DFT results

Ga2Al2GeO8 [C2/m, #12] / r²SCAN / pressure derivative of the band gap: 51.7 meV/GPa / theoretical slope of Eg versus the natural logarithm of volume: -9.14 eV / theoretical volume deformation potential of the minimum direct band gap: -9.20 eV / bulk modulus B: 177 GPa
LaPtGa2Ge [I4mm, #107] / r²SCAN / Im ε_inter at ħω = 3 eV: 15 / Im ε_inter at ħω = 5 eV: 8.4
ordered Mg0.75Hg0.25Se [Pmn2_1, #31] / r²SCAN+rVV10 / K/G: 3.30 / speed of longitudinal sound waves: 3.95 km s⁻¹ / sound velocity vT (shear mode): 1.84 km s⁻¹ / Debye sound velocity vD: 2.07 km s⁻¹ / Debye temperature TD: 206 K / theoretical minimum κL: 0.47 W/(m·K)
NiPd2Pt2 [I4/mmm] / r²SCAN / heat of formation: -0.10 eV per atom
InI [Cmcm], on the r2SCAN+rVV10 structure / r²SCAN+rVV10 with independent particles and G0W0's gap, where absorption reaches 1 per μm (remark: by direct transitions alone, 0.19 eV above the indirect gap) / theoretical optical bandgap: 2.11 eV
CuAlTeSe [Cc, #9] / r²SCAN / hole effective mass at 16° from the a* axis: 0.31 mₑ / mh* along b: 0.87 mₑ / m* of holes at 16° from the c-axis: 1.6 mₑ
HgCdTe2 [Cm], Cd vacancy, site 2a at 0.75 0 0.25 / HSE (remark: further charges may be stable) / transition level ε(2-/0) measured from the VBM: 0.34 eV / transition level ε(2-/0) measured down from the CBM: 0.39 eV
CdTe(100)/TiO2(100) (P4_2/mnm) stack, fit 2 / r²SCAN+rVV10 / W_sep: 0.372 J m⁻² / shortest nearest-neighbour distance across the interface: 2.40 Å / interface dipole barrier: -0.186 eV
CuTa2(P2O7)3 [P2_1/c, #14] / r²SCAN / electron mass parallel to the b-axis: 7.1 mₑ / me* (9° from a*): 27 mₑ
LaAs2 [I4_1/amd, #141] / r²SCAN / free-carrier plasma energy without interband screening: 4.78 eV / lowest principal unscreened plasma frequency: 1.10 eV / energy of the lowest-lying plasmon: 15.46 eV / solar energy absorption of an opaque layer: 45 % / spectral width of the indefinite-permittivity range: 0.42 eV
Ca2Au4ZnGe3 [P-4m2, #115] / r²SCAN / 450 nm reflectance: 47 % / 550 nm reflectance: 56 % / 633 nm reflectance: 51 % / 650 nm reflectance: 53 %
NaCaSb [Pnma, #62] / r²SCAN / theoretical band gap: 1.52 eV
AgScV2O7 [C2, #5] / HSE / high-frequency dielectric constant ε∞: 4.13 / index of refraction: 2.03 / birefringence: 0.096 / reflectance R (hν < Eg): 0.116 / optical polarizability: 18.3 Å³ per formula unit
monolayer MoSe2 on ZrN(100) / r²SCAN+rVV10 / work of separation without relaxation: 1.037 J m⁻² / interlayer distance: 2.986 Å / work function Φ of the contact: 2.213 eV / vacuum-level shift ΔE_vac upon sheet adsorption: 1.896 eV
Y3Rh2Sb3 [Cmcm, #63] / r²SCAN / magnetic moment: 0.00 Bohr magnetons per atom
Pt2Si3 [P63/mmc] / r²SCAN / CIELAB lightness L*: 71 / a* (CIELAB colour): 3 / b*: 2 / CIE 1976 a,b chroma: 3
In2Si2O7 [C2/m, #12], vacancy on the indium sublattice (VIn), at the chemical potential limit most favorable to the defect / r²SCAN with HSE06 band edges / formation energy at the VBM for charge state +2: 5.04 eV / formation energy at the VBM for charge state +1: 5.90 eV / formation energy at the VBM for charge state 0: 7.39 eV / formation energy at the VBM for charge state -2: 10.50 eV / formation energy at the VBM for charge state -3: 13.61 eV
Ag7FeF12 [R-3, #148] / r²SCAN+U / mean Bader basin volume V_Bader of Ag: 17.4 Å³ / mean Bader basin volume V_Bader of Fe: 7.3 Å³ / mean Bader basin volume V_Bader of F: 13.4 Å³
Cr2MoSiO6 [P1, #1] / r²SCAN+U / Curie temp.: 469 K / T_MFA: 1110 K / ΘCW: -988 K / magnon bandwidth W: 240 meV / magnon stiffness constant D: 245 meV Å² / micromagnetic exchange stiffness: 3.9 pJ/m
Ga3BN2P2 [P-4m2, #115] / PET-OMAD-S (machine-learned potential) / atomic volume: 13.3 Å3/atom
Y4SbPS2 [P2/m, #10] / r²SCAN / mean Bader basin volume V_Bader of Y: 15.7 Å³ / mean Bader basin volume V_Bader of Sb: 37.7 Å³ / mean Bader basin volume V_Bader of P: 31.5 Å³ / mean Bader basin volume V_Bader of S: 29.0 Å³
Bi3SbTe6 [P2_1/m, #11] / G₀W₀@r²SCAN (with r²SCAN's spin-orbit coupling added) / theoretical smallest direct gap from G0W0 with spin-orbit coupling: 0.64 eV / theoretical Eg,dir − Eg (G0W0+SOC): 0.03 eV
GaAl3N2As2 [Cm, #8], -0.5% equibiaxial strain in (010) / HSE / theoretical band gap: 0.45 eV
Mo3Cr3Ge2 [Pmm2, #25] / r²SCAN / Ge 4p electron count per atom (filled states): 3.0 / EF-referenced center of mass of the occupied Ge 4p partial DOS: -4.29 eV